DFT-PBEsol gives KAgTe [P63/mmc] a lowest zone-center optical phonon frequency (negative if imaginary) of 35.96 cm-1.